Simulation summary

* ZrV2C3 (I4/mmm): PBEsol density of states N(E) averaged over approximately EF ± 0.2 eV 0.553 states/eV per atom, G_VRH 183.8 GPa, Hill-averaged Young's modulus 449.3 GPa, C11 502.9 GPa, C12 182.8 GPa, C13 116.4 GPa